formula & symmetry & theory & distance between nearest carbon atoms [angstrom] \\
\hline
C16H15N3O6 & #1 & r²SCAN+rVV10 & 1.37 \\